DFT results

| crystal | space group | theory | result |
|---|---|---|---|
| tetragonal CuRu2Sc3 | P4/mmm | PET-OMat-S (machine-learned potential) | cell volume 101.1 Å³; number of atoms in the cell 6 |
| rhombohedral BiYMg2O6 | R3 | PBEsol | cell volume (hexagonal axes, Z = 3) 365.0 Å³ |